Computed values

Compound	Symmetry	System	Functional	Result
MnSn(BO3)2	R-3	(01-12) surface, ending in half a plane of O over half a plane of B2O2, half a plane of O and MnSn	r2SCAN+U	Mn magnetic moment (topmost sites, within atomic spheres) 4.24 μB
Au2GdSi2	#139	(001) facet, top layer half a layer of Gd, then Si	r²SCAN	Gd magnetic moment (topmost sites, within atomic spheres) 7.11 μB